## I₆Rb₂Tc [Fm3̄m, #225]
r2SCAN+rVV10 results
conventional cell volume (Z = 4): 1424 Å³

## Cu₂Gd₂Mg [P4/mbm, #127]
PBE results
conventional cell volume: 223.0 Å³
number of atoms in the cell: 10

## Sr3Pt4Ge2 [C2/m]
r2SCAN results
conventional cell volume (18 atoms): 420.1 Å³

## HfFeIrIn [F-43m]
MACE-MPA-0 (machine-learned potential) results
conventional cell volume (16 atoms): 264.0 Å³

## HfZr3C2Ge2 [Cmm2]
PBE results
conventional cell volume (16 atoms): 337.9 Å³

## GeSc₄Se₃ [P2/c, #13]
PBEsol results
conventional cell volume: 317.6 Å³
number of formula units Z: 2
volume per atom: 19.85 Å³

## B2 ScAg [Pm-3m]
rev-vdW-DF2 results
conventional cell volume: 39.75 Å³
number of atoms in the cell: 2

## Ba₄GeMn₄Sn₃ [I4mm, #107]
MACE-MPA-0 (machine-learned potential) results
remark: not the ground state
conventional cell volume: 714.4 Å³
number of formula units Z: 2

## Ca₄LaSr₂ [P3m1, #156]
r2SCAN results
conventional cell volume: 320.8 Å³
number of atoms in the cell: 7

## MgMnSe₆Ta₂ [P1̄, #2]
r2SCAN+rVV10 results
conventional cell volume: 1749 Å³
number of atoms in the cell: 80

## Na₃Nb₄O₁₂Sr [R3̄c, #167]
r2SCAN results
conventional cell volume (hexagonal axes): 1475 Å³
number of atoms in the cell: 120
volume per atom: 12.29 Å³

## orthorhombic tridymite (silica) [C222₁, #20]
HSE06 results
conventional cell volume (Z = 8): 371.9 Å³

## AuCu₃Y₂ [P4mm, #99]
PBEsol results
conventional cell volume: 107.1 Å³
number of atoms in the cell: 6
volume per atom: 17.86 Å³

## CuAu-I-type platinum manganese
vdW-DF2 results
conventional cell volume: 31.98 Å³
number of atoms in the cell: 2
volume per atom: 15.99 Å³

## F₄N₂O₂Zn [C2/m, #12]
HSE06+D3 results
conventional cell volume: 217.1 Å³
number of atoms in the cell: 18

## delta-AuSn
PET-MAD-S 1.6 (machine-learned potential) results
conventional cell volume (4 atoms): 91.90 Å³

## LuAP [R3̄c, #167]
PBE results
conventional cell volume (hexagonal axes, Z = 6): 301.4 Å³

## thallium(I) fluoride [Fm3̄m, #225]
rVV10 results
conventional cell volume (Z = 4): 175.1 Å³

## scandium vanadate [P2/c, #13]
r2SCAN+U results
conventional cell volume (Z = 2): 122.5 Å³

## L12 Rh₃V
r2SCAN results
conventional cell volume (Z = 1): 53.74 Å³
volume per atom: 13.44 Å³

## Cu₂LiNaS₂ [Imm2, #44]
HSE06 results
conventional cell volume (24 atoms): 399.7 Å³

## Co2MnAl [P4/mmm]
GAM results
remark: doubtful
conventional cell volume: 47.76 Å³
number of formula units Z: 1

## HfMoN₂ [Pnma, #62]
r2SCAN results
conventional cell volume: 173.4 Å³
number of atoms in the cell: 16

## Al₄SiSnTe₂ [I4̄, #82]
PBEsol results
conventional cell volume: 448.6 Å³
number of formula units Z: 2

## Ca₃GeO [Imma, #74]
r2SCAN+D3(BJ) results
conventional cell volume: 409.5 Å³
number of formula units Z: 4

## calcium indate [Fd3̄m, #227]
r2SCAN results
conventional cell volume (Z = 8): 799.1 Å³

## PdAgCoIn [P3m1]
optB86b-vdW results
conventional cell volume (Z = 1): 64.30 Å³
volume per atom: 16.07 Å³

## BaS3 [P-421m]
PET-OMat-S (machine-learned potential) results
conventional cell volume: 206.6 Å³
number of atoms in the cell: 8
volume per atom: 25.82 Å³

## LiCa3SbO6 [R-3c]
r2SCAN results
conventional cell volume (hexagonal axes, Z = 6): 825.7 Å³
volume per atom: 12.51 Å³

## As₅KTi₄ [P6̄m2, #187]
r2SCAN results
conventional cell volume: 197.5 Å³
number of formula units Z: 1

## Cd₂PbS₃ [Imm2, #44]
PBEsol results
conventional cell volume: 330.5 Å³
number of formula units Z: 2

## H₆PdPt [R3̄, #148]
TM results
conventional cell volume (hexagonal axes): 187.6 Å³
number of formula units Z: 3
volume per atom: 7.816 Å³